First-principles data

## WRuCuAl (Pmmm, No. 47)
MACE-MPA-0 (machine-learned potential) results
conventional cell volume (Z = 1): 57.08 Å³

## Sn$_3$Hg$_3$Se$_2$Te$_4$ (Cm, No. 8)
DFT (PBEsol) results
conventional cell volume: 656.3 Å³
number of formula units Z: 2

## InAlS2 (I4/mcm)
r2SCAN+rVV10 results
conventional cell volume: 357.4 Å³
number of atoms in the cell: 16
volume per atom: 22.34 Å³

## Na$_2$Sn$_2$O$_5$ (C2/m, No. 12)
DFT (r2SCAN) results
conventional cell volume: 290.5 Å³
number of atoms in the cell: 18

## S (Cmcm, No. 63)
PET-MAD-S 1.6+D3(BJ) (machine-learned potential) results
conventional cell volume: 192.1 Å³
number of atoms in the cell: 8
volume per atom: 24.02 Å³

## Cs$_2$As$_2$OF$_{10}$ (P2$_1$/m, No. 11)
DFT (r2SCAN) results
conventional cell volume (30 atoms): 528.0 Å³

## In$_4$AlSb$_5$ (R3m, No. 160)
DFT (LDA) results
conventional cell volume (hexagonal axes): 987.4 Å³
number of atoms in the cell: 30

## Sb2Te3 (R-3m)
DFT (LDA) results
conventional cell volume (hexagonal axes): 459.4 Å³
number of atoms in the cell: 15